Simulation summary

* Mg₁₄ZnFeO₁₆ (P4/mmm, No. 123): DFT (r2SCAN) mean-field transition temperature T_MF 212 K, Weiss temperature θ_W -203 K, magnon energy bandwidth 28 meV, highest magnon speed 18 km/s
* EuNiO3 (Pnma): hybrid DFT (HSE06) largest sphere-integrated Eu moment magnitude 5.91 μB, largest sphere-integrated Ni moment magnitude 1.17 μB
* TiTaC (C2/m, No. 12): DFT (r2SCAN) mass density 9.96 g cm⁻³, formation energy ΔE_cp relative to the most competing phases 46 meV per atom, cohesive energy (E_coh) 7.41 eV atom⁻¹, electronic density of states at the Fermi level N(E_F) 0.48 per eV per atom
* CsRbLi2Mo2O8 (P3): HSE06+BSE lowest direct exciton binding energy 3.110 eV, lowest dipole-allowed exciton energy 4.244 eV, refractive index at 589 nm including excitonic effects 1.734
* LaI₂Br (Cmcm, No. 63): r2SCAN+rVV10 I quadrupolar coupling constant C_Q (absolute value) 138 MHz, highest I NQR frequency 37.3 MHz, electric field gradient (EFG) V_zz at bromine nuclei -12.5 ×10²¹ V/m², EFG asymmetry parameter η at the Br site 0.06, Br quadrupolar coupling constant C_Q (absolute value) 93.5 MHz, highest Br NQR frequency 46.8 MHz
* C26H18Cl6FeN10S2 (P-1): r2SCAN+rVV10 minimum carbon–hydrogen bond distance d_min 1.08 Å, minimum carbon–nitrogen bond distance d_min 1.18 Å, shortest N–N bond length 1.31 Å, minimum carbon–sulfur bond distance d_min 1.63 Å, minimum carbon–chlorine bond distance d_min 1.77 Å, minimum iron–nitrogen bond distance d_min 1.91 Å
* Ba2Cd2As3 (C2/m), (001) surface: r2SCAN+rVV10 surface energy γ 0.78 J/m2
* WPd₅Pt₆ (Immm, No. 71): DFT (r2SCAN) minimum palladium–platinum bond distance d_min 2.71 Å, minimum tungsten–platinum bond distance d_min 2.72 Å, shortest Pd–Pd bond length 2.75 Å
* V₆Ga₂C (I4/mmm, No. 139), -1.5% isotropic strain within the (100) plane: DFT (PBEsol) (remark: doubtful: the cells may differ in a second way, such as a distortion that only some of them made, so their differences needn't come from the stated change) density of electronic states g(E) within roughly 0.2 eV on either side of the Fermi level 0.722 states/eV per atom, E_strain 0.734 meV per atom, average in-plane stress (tensile positive) -1.824 GPa
* KIO₂Cl₂ (Cmcm, No. 63): r2SCAN+rVV10 shifted to the HSE06 gap zero-frequency electronic refractive index 1.84, high-frequency dielectric constant 3.38, 589 nm refractive index 1.90, birefringence Δn at long wavelengths 0.449, double refraction for 589 nm light 0.527, constringence 19
* Cu₄Te₂S (P2₁/m, No. 11), neutral interstitial N atom, 28-atom simulation cell, with respect to the elemental phases: DFT (r2SCAN) formation energy 1.98 eV
* MnP₄O₁₂ (P2₁/c, No. 14): r2SCAN+U electric field gradient (EFG) V_zz at manganese nuclei -1.72 ×10²¹ V/m², EFG asymmetry parameter η at the Mn site 0.78, Mn quadrupolar coupling constant C_Q (absolute value) 13.7 MHz, highest Mn NQR frequency 3.76 MHz